SnNi (C2/m, #12) was studied in WC, where its density of states within about 0.2 eV of the Fermi level equals 0.360 states/eV per atom.